NiSbSe (Pmn21, orthorhombic) by r2SCAN meta-GGA -> K0 92 GPa
LiGa3SnP4 (P3m1, trigonal) by r²SCAN+rVV10 -> K0 63 GPa
VCr3Mn2 (Cm, monoclinic) by r2SCAN meta-GGA -> K0 84 GPa
Ir3Pt (R-3m, rhombohedral) by r2SCAN meta-GGA -> K0 346 GPa
BaCdPt2Al (I-4m2, tetragonal) by HSE06 hybrid DFT -> K0 82 GPa
K2BaAu4 (Immm, orthorhombic) by r2SCAN meta-GGA -> K0 25 GPa
Fe2ZrO5 (Cmcm, orthorhombic) by r²SCAN+U -> K0 169 GPa
Mn4OF8 (Cc, monoclinic) by r²SCAN+U -> K0 33 GPa
CuAuIn2Te4 (I-4, tetragonal) by r²SCAN+rVV10 -> K0 52 GPa
ScTi4Zn5 (P4/mmm, tetragonal) by r2SCAN meta-GGA -> K0 108 GPa
LaNi4Sn12 (Im-3, cubic) by r2SCAN meta-GGA -> K0 80 GPa
BaTiN2 (P4/nmm, tetragonal) by r2SCAN meta-GGA -> K0 111 GPa